According to r2SCAN, orthorhombic LiBC2O4F2 [Cmcm] has a mean Bader basin volume (Li) of 3.1 Å³, a mean Bader basin volume (B) of 1.1 Å³, a mean Bader basin volume (C) of 5.2 Å³, a mean Bader basin volume (O) of 16.3 Å³ and a mean Bader basin volume (F) of 15.2 Å³.
At the r2SCAN level, orthorhombic Rh3Fe5 [Cmmm] shows a mean Bader basin volume (Fe) of 10.9 Å³ and a mean Bader basin volume (Rh) of 16.5 Å³.
At the r2SCAN level, tetragonal Rh14CrSc [P4/mmm] shows a mean Bader basin volume (Sc) of 9.0 Å³, a mean Bader basin volume (Cr) of 9.9 Å³ and a mean Bader basin volume (Rh) of 14.6 Å³.
According to r2SCAN+rVV10, Rb2AgGdCl6 [Fm-3m] has a mean Bader basin volume (Rb) of 31.4 Å³, a mean Bader basin volume (Ag) of 18.1 Å³, a mean Bader basin volume (Gd) of 15.6 Å³ and a mean Bader basin volume (Cl) of 33.5 Å³.